With rVV10, we obtain for TeAsCl in No. 156 a hole conductivity effective mass (directional harmonic mean) of 0.642 m_e, an isotropic shear modulus μ (Hill approximation) of 19.42 GPa, a polycrystalline Young's modulus (Hill) of 49.15 GPa, a second-order elastic constant C11 of 77.00 GPa and a second-order elastic constant C12 of 20.66 GPa.